Computed values

At the SevenNet-0 (machine-learned potential) level, HfPdNiAl [P-6m2] shows a cell volume per atom of 15.9 Å^3/atom.
At the r2SCAN+rVV10 level, C8H32N4O16P4 [P-1, triclinic] shows a cell volume per atom of 8.5 Å^3/atom.